- Nb₄AlB (niobium aluminum boride) (P4/mcc): r²SCAN mean Bader charge on niobium atoms 0.48 e, mean Bader charge on aluminum atoms -0.46 e, mean Bader charge on boron atoms -1.48 e
- Ba2SrWN4 (Pmn21): r²SCAN Sr quadrupolar coupling magnitude 28.0 MHz, Sr NQR frequency ν_NQR (highest line) 4.62 MHz, electric field gradient V_zz at W 16.3 ×10²¹ V/m², W-site field-gradient asymmetry parameter 0.34
- Ba₃U₂VS₉ (barium uranium vanadium sulfide) (P3̄m1): r2SCAN+rVV10 separation of the two highest valence bands in the VBM spin channel 0.00 eV
- CoBTe₃ (P3̄): r2SCAN+rVV10 (remark: the magnetic order is undecided) magnetic moment 0.20 μ_B/atom
- Nb₇Ge₃ (niobium germanide) (Pnma): r²SCAN atomic volume 17.4 Å³/atom
- BaSrCd2O2S2 (P3m1): r²SCAN r²SCAN energy gap without spin-orbit interaction 2.44 eV
- intermetallic Sc₄CuZn₂Al (R3̄m): r²SCAN ε_2^inter(3 eV) 12, ε_2^inter(5 eV) 8.5
- C₁₆H₁₆CuN₄O₈ (P1̄): r2SCAN+rVV10 effective DOS N_v (T = 300 K) 5.9e+20 cm^-3, separation of the two highest valence bands in the VBM spin channel 0.32 eV, energy spacing ΔE between the α- and β-spin valence-band tops 0.00 eV